[r²SCAN+rVV10] LaPdBi (F-43m): modulus of rigidity (G) = 36 GPa, elastic modulus (E) = 95 GPa; vs measured: Young's modulus 83 GPa (half-Heusler, polycrystal, spark plasma sintered, PEM)
[r²SCAN with HSE06 band edges] YCuSe2 (P2/m), interstitial H (remark: further charges may be stable): transition level (1+/1-) above Ev = 0.84 eV, transition level (1+/1-) below Ec = 0.77 eV
[r2SCAN] Pb4Hf3TiO12 (Pm, #6): heat of formation = -2.70 eV per atom
[r²SCAN with spin–orbit coupling] CuMn4S8 (F-43m): spin magnetisation = 0.65 T
[r2SCAN] RhPt2Zn (P4/mmm, #123): abs(m_spin) on Rh (SOC) = 0.91 Bohr magnetons, abs(m_spin) on Pt (SOC) = 0.23 Bohr magnetons
[r²SCAN with spin–orbit coupling] Pd4Pt (I4/m, #87): MAE per unit volume = -6.16 MJ/m³, magnetic anisotropy energy (MAE) = -0.58 meV per magnetic atom, spin magnetisation = 0.34 T
[r2SCAN] Y5Ir4Ag (P4/mmm, #123): imaginary part of the interband dielectric function at 0.5 eV = 95, imaginary part of the interband dielectric function at 0.75 eV = 65, imaginary part of the interband dielectric function at 1 eV = 51, imaginary part of the interband dielectric function at 1.25 eV = 32, imaginary part of the interband dielectric function at 1.5 eV = 20, imaginary part of the interband dielectric function at 2 eV = 8.2
[r2SCAN] Sr3Ag2Sc2O5S2 (I4/mmm, #139): bulk modulus B0 = 93 GPa
[r2SCAN] InAsO4·H2O (P-1, #2): modulus of rigidity (G) = 36.9 GPa, elastic modulus (E) = 89.5 GPa, Poisson coefficient = 0.21, crystallographic density Dx = 4.56 g cm⁻³, bulk modulus = 48.4 GPa, A^U = 1.2; vs measured: InAsO4(H2O) (triclinic): density 4.598 g/cm³ (calculated from X-ray cell)
[r2SCAN] YF3 (P63/m, #176), at a temperature of 600 K: 50% thermal conductivity accumulation frequency = 71 cm-1, 90% thermal conductivity accumulation frequency = 200 cm-1
[r2SCAN] BeHg2ZnTe4 (R3m, #160), +2.4% biaxial strain in (10-10), no Poisson relaxation: lowest zone-center optical phonon frequency (negative if imaginary) = 20.03 cm-1
[r2SCAN] Cd2MnS3 (P63mc), +1% biaxial strain in the (11-20) plane (remark: not the ground state): lowest zone-center optical phonon frequency (negative if imaginary) = 26.32 cm-1